Simulation summary

According to r²SCAN, MoMnTeO6 (space group P21212) has a highest magnetic moment on any atom of 4.15 μB, a magnetic polarization J of 0.00 T and a min(E_non-FM) − EFM of -17 meV per magnetic atom.
At the r²SCAN level, Sc11Ga20VO48 (space group F222) (remark: the magnetic order is undecided) shows a highest magnetic moment on any atom of 1.70 μB, a magnetic polarization J of 0.03 T and a min(E_non-FM) − EFM of 0.0 meV per magnetic atom.
At the HSE06 level, ReTiCa2O6 (space group P21/c) shows a highest magnetic moment on any atom of 1.37 μB, a magnetic polarization J of 0.00 T and a min(E_non-FM) − EFM of -64 meV per magnetic atom.
At the r²SCAN level, GdLaSiO5 (space group P21/c) shows a highest magnetic moment on any atom of 6.85 μB, a magnetic polarization J of 0.00 T and a min(E_non-FM) − EFM of -3 meV per magnetic atom.
According to r²SCAN, Co8Si (space group I4/mmm) has a highest magnetic moment on any atom of 1.86 μB, a magnetic polarization J of 1.66 T, an abs((N_↑ − N_↓)/(N_↑ + N_↓)) at EF of 53 % and a min(E_non-FM) − EFM of 131 meV per magnetic atom.
At the r²SCAN level, Sr3LaFe2Ta2O12 (space group P1) shows a highest magnetic moment on any atom of 3.70 μB, a magnetic polarization J of 0.00 T and a min(E_non-FM) − EFM of -5 meV per magnetic atom.
According to PBE0, Fe2CdO4 spinel ferrite has a highest magnetic moment on any atom of 4.06 μB, a magnetic polarization J of 0.00 T and a min(E_non-FM) − EFM of -10 meV per magnetic atom.
At the r2SCAN+rVV10 level, MnFeSe2I (space group P21/m) (remark: the magnetic order is undecided) shows a highest magnetic moment on any atom of 4.20 μB, a magnetic polarization J of 0.00 T, an abs((N_↑ − N_↓)/(N_↑ + N_↓)) at EF of 0.00 % and a min(E_non-FM) − EFM of -156 meV per magnetic atom.